## BaCa3Rh (P1)
DFT (r2SCAN) results
Drude plasma energy ħΩ_p: 1.87 eV
√⟨v_F²⟩: 2.71 ×10⁵ m/s
ρλ: 41.0 ×10⁻¹⁶ Ω m²
smallest intraband plasma frequency: 1.48 eV
ω_p,max: 2.08 eV
best-axis ρλ: 35.1 ×10⁻¹⁶ Ω m²

## CaMo2Si2C (P4/mmm)
DFT (r2SCAN) results
Drude plasma energy ħΩ_p: 3.65 eV
√⟨v_F²⟩: 4.39 ×10⁵ m/s
ρλ: 17.4 ×10⁻¹⁶ Ω m²
smallest intraband plasma frequency: 2.63 eV
ω_p,max: 4.06 eV
best-axis ρλ: 13.8 ×10⁻¹⁶ Ω m²

## PdCa₆Si₂ (P-62m)
DFT (r2SCAN) results
Drude plasma energy ħΩ_p: 1.49 eV
√⟨v_F²⟩: 1.65 ×10⁵ m/s
ρλ: 42.9 ×10⁻¹⁶ Ω m²
smallest intraband plasma frequency: 1.17 eV
ω_p,max: 1.98 eV
best-axis ρλ: 34.0 ×10⁻¹⁶ Ω m²

## GaCuPtMn (F-43m)
DFT (r2SCAN) results
Drude plasma energy ħΩ_p: 6.82 eV
√⟨v_F²⟩: 8.80 ×10⁵ m/s
ρλ: 9.64 ×10⁻¹⁶ Ω m²
current spin polarization: 46 %